r2SCAN predicts that Sr2B5O9(OH)·H2O (P1, triclinic) has an electron mass (at 11° from the normal to the bc plane) of 0.57 m_e, an electron mass (at 11° from c) of 0.62 m_e and an electron mass (at 9° from b) of 0.65 m_e.

r2SCAN+rVV10 predicts that CdZnCl4 (C2/m) has an electron mass (along c) of 0.35 m_e, an electron mass (along b) of 0.36 m_e and an electron mass (normal to the bc plane) of 0.46 m_e.

r2SCAN+rVV10 gives Sr2GeSe2S2 (Ama2, orthorhombic) an electron mass (along a) of 0.48 m_e, an electron mass (along c) of 0.51 m_e and an electron mass (along b) of 0.74 m_e.

r2SCAN+U gives K2MnCl2F2 (I4/mmm, tetragonal) an electron mass (in the ab plane) of 0.51 m_e and an electron mass (along c) of 0.46 m_e.